Computed values

| Crystal | Symmetry | Theory | Auxiliary-field QMC cohesive energy E_coh [eV/atom] | Fraction of the cohesive energy due to electron correlation [%] |
|---|---|---|---|---|
| Y₂SnSe₄ | R3̄m | AFQMC on cohesion (with the RPA's size correction) | 4.83 | 35 |